PET-OMat-S (machine-learned potential) predicts that orthorhombic Ag<sub>2</sub>MgGeS<sub>2</sub>Te<sub>2</sub> [Fmm2, #42] has an arithmetic mean of the Voigt and Reuss shear moduli of 12.01 GPa, a Hill-averaged Young's modulus of 32.99 GPa, a Poisson's ratio (Voigt–Reuss–Hill average) of 0.373, a longitudinal sound velocity v<sub>l</sub> (polycrystalline) of 3.523 km/s, a transverse sound velocity v<sub>t</sub> of the polycrystalline aggregate of 1.584 km/s and a Debye temperature from elastic wave velocities of 176.4 K. r2SCAN meta-GGA gives monoclinic CoNi<sub>2</sub>Ge<sub>2</sub> [P2<sub>1</sub>/m, #11] a max. atomic moment of 1.38 Bohr magnetons, a saturation magnetic polarisation J<sub>s</sub> of 0.00 T, an abs(P(E<sub>F</sub>)) of 0.00 % and an energetic preference for ferromagnetism over the lowest-lying alternative ordering of -22 meV per magnetic atom. r2SCAN+rVV10 predicts that a random alloy of Hf0.481Ti0.519Se2 [P-3m1] has a V/N of 24 Å^3/atom. r2SCAN+U+rVV10 predicts that rhombohedral MnZrCl<sub>6</sub> [R-3, #148] has a Neel temperature of 4.0 K, a mean-field transition temperature T<sub>MF</sub> of 5.3 K, a θ<sub>CW</sub> of -12 K and a total magnon bandwidth W<sub>mag</sub> of 0.88 meV.